Calculated properties

Cd (0001)/BAs (111)B stack, lattice match 2; r2SCAN+rVV10; smallest cross-interface atomic separation 2.73 angstrom
Au (110)/Ba3P14 (10-1) stack, lattice match 3; r2SCAN+rVV10; smallest cross-interface atomic separation 2.26 angstrom; interfacial dipole energy 1.24 eV
Cu3NbS4 (110)/Si (110) stack, lattice match 3; r2SCAN+rVV10; smallest cross-interface atomic separation 2.20 angstrom
tetragonal MoO2 (101)/BaAgSb (0001) stack; r2SCAN+rVV10; smallest cross-interface atomic separation 2.60 angstrom; interfacial dipole energy 1.98 eV